formula & space group & functional & result \\
\hline
CaZn(SO$_{4}$)$_{2}$ & P$\bar{4}$n2 & HSE06 hybrid DFT & unit cell volume 341.5 Å³; number of atoms in the cell 24 \\
RuC$_{2}$O$_{2}$I$_{2}$ & P$\bar{1}$ & r2SCAN+rVV10 & unit cell volume 320.7 Å³; number of formula units Z 2 \\